Simulation summary

| Formula | Symmetry | Theory | Net magnetic moment [μB per formula unit] |
|---|---|---|---|
| Cs2AgAsBr6 | Fm-3m | r2SCAN+rVV10 | 0.00 |